Simulation summary

crystal	symmetry	functional	remark	Pugh's ratio B/G	longitudinal sound velocity [km s⁻¹]	transverse acoustic velocity [km s⁻¹]	v<sub>m</sub> [km s⁻¹]	characteristic Debye temperature Θ [K]	lower limit of lattice thermal conductivity [W m⁻¹ K⁻¹]
CrNi<sub>2</sub>Si<sub>3</sub>	Pmc2<sub>1</sub>	r²SCAN	metallic, and in good metals electrons carry most of the heat	1.77	7.59	4.31	4.79	624	1.7
TiNi4Ga3	P4/mmm	r²SCAN	metallic, and in good metals electrons carry most of the heat	2.87	5.60	2.73	3.07	397	1.2